DFT results

r2SCAN predicts that CrVP2 (P-3m1) has a Cr–P nearest-neighbor distance of 2.41 angstrom and a V–P nearest-neighbor distance of 2.44 angstrom.

r²SCAN+U predicts that NiBi2PbO6 (R3) has a Ni–O nearest-neighbor distance of 2.08 angstrom, a Pb–O nearest-neighbor distance of 2.13 angstrom and a Bi–O nearest-neighbor distance of 2.27 angstrom.